Crystal	Space group	Case	Method	Result
ScAsO4	Cmcm	temperature: 300 K	r²SCAN	lattice thermal conductivity κL 11 W/(m·K); lattice thermal conductivity κl in the absence of isotopic disorder 11 W/(m·K); κL at 100 nm grain size 7.3 W/(m·K); thermal diffusivity α (lattice only) 4.6 mm²/s; volumetric heat capacity at constant volume 2.34 MJ/(m³ K); Cv-weighted anharmonic phonon linewidth as % of frequency 1.6
Ca4SnTe5	I4/mmm	at 300 K	r2SCAN+rVV10	lattice thermal conductivity κL 3.7 W/(m·K); lattice thermal conductivity κl in the absence of isotopic disorder 3.8 W/(m·K); κL at 100 nm grain size 2.8 W/(m·K); thermal diffusivity α (lattice only) 3.0 mm²/s; volumetric heat capacity at constant volume 1.25 MJ/(m³ K); Cv-weighted anharmonic phonon linewidth as % of frequency 2.1
SrCaZnP2	Cmc2_1	temperature: 600 K	r²SCAN	lattice thermal conductivity κL 1.3 W/(m·K); lattice thermal conductivity κl in the absence of isotopic disorder 1.3 W/(m·K); κL at 100 nm grain size 1.1 W/(m·K); thermal diffusivity α (lattice only) 0.75 mm²/s; volumetric heat capacity at constant volume 1.66 MJ/(m³ K); Cv-weighted anharmonic phonon linewidth as % of frequency 4.4
ilmenite-type ZnSiO3	-	temperature: 300 K	r²SCAN	lattice thermal conductivity κL 13 W/(m·K); lattice thermal conductivity κl in the absence of isotopic disorder 13 W/(m·K); κL at 100 nm grain size 8.1 W/(m·K); thermal diffusivity α (lattice only) 4.1 mm²/s; volumetric heat capacity at constant volume 3.07 MJ/(m³ K); Cv-weighted anharmonic phonon linewidth as % of frequency 1.4
Zn2As2O7	C2/c	temperature: 300 K	r²SCAN	lattice thermal conductivity κL 2.5 W/(m·K); lattice thermal conductivity κl in the absence of isotopic disorder 2.5 W/(m·K); κL at 100 nm grain size 2.0 W/(m·K); thermal diffusivity α (lattice only) 0.99 mm²/s; volumetric heat capacity at constant volume 2.48 MJ/(m³ K); Cv-weighted anharmonic phonon linewidth as % of frequency 4.3
Ba5V3O12F	P6_3/m	temperature: 300 K	r²SCAN	a-axis lattice thermal conductivity 1.2 W/(m·K); b-direction phonon thermal conductivity kph 1.2 W/(m·K); κ_lat (c axis) 1.2 W/(m·K)
CsZnBP2O8	P-1	temperature: 300 K	r²SCAN	lattice thermal conductivity κL 1.1 W/(m·K); lattice thermal conductivity κl in the absence of isotopic disorder 1.1 W/(m·K); volumetric heat capacity at constant volume 1.80 MJ/(m³ K)
CrSe2	R3m	temperature: 600 K	r2SCAN+rVV10	lattice thermal conductivity κL 13 W/(m·K); lattice thermal conductivity κl in the absence of isotopic disorder 13 W/(m·K); κL at 100 nm grain size 8.0 W/(m·K); thermal diffusivity α (lattice only) 6.4 mm²/s; volumetric heat capacity at constant volume 2.01 MJ/(m³ K); Cv-weighted anharmonic phonon linewidth as % of frequency 1.8
NiFeTeO6	P42nm	at 600 K	r2SCAN+U	a-axis lattice thermal conductivity 5.7 W/(m·K); b-direction phonon thermal conductivity kph 5.7 W/(m·K); κ_lat (c axis) 6.6 W/(m·K)
LiCaAlN2	P2_1/c	temperature: 300 K	r²SCAN	a-axis lattice thermal conductivity 9.2 W/(m·K); b-direction phonon thermal conductivity kph 9.9 W/(m·K); κ_lat (c axis) 10 W/(m·K)
CaW2O6	C2/m	temperature: 600 K	r2SCAN+U	lattice thermal conductivity κL 3.1 W/(m·K); lattice thermal conductivity κl in the absence of isotopic disorder 3.1 W/(m·K); κL at 100 nm grain size 2.6 W/(m·K); thermal diffusivity α (lattice only) 1.1 mm²/s; volumetric heat capacity at constant volume 2.88 MJ/(m³ K); Cv-weighted anharmonic phonon linewidth as % of frequency 4.2
CoInGaO4	Imma	temperature: 300 K	r2SCAN+U	lattice thermal conductivity κL 22 W/(m·K); lattice thermal conductivity κl in the absence of isotopic disorder 22 W/(m·K); κL at 100 nm grain size 9.0 W/(m·K); thermal diffusivity α (lattice only) 7.7 mm²/s; volumetric heat capacity at constant volume 2.84 MJ/(m³ K); Cv-weighted anharmonic phonon linewidth as % of frequency 1.4